First-principles data

Compound, Space group, Method, Result
Cu2Al3, Fmmm, GGA-PBEsol, unit-cell volume (Z = 4) 275.8 Å³; volume per atom 13.79 Å³
double perovskite Pb2FeMoO6, -, mBEEF, volume of the conventional unit cell 504.9 Å³; number of formula units Z 4
SrCu4As2, "R-3m, no. 166", rev-vdW-DF2, "cell volume V (hexagonal axes, Z = 3) 356.2 Å³"
KGe2N3, "Cmc21, no. 36", r²SCAN, cell volume V 313.2 Å³; number of formula units Z 4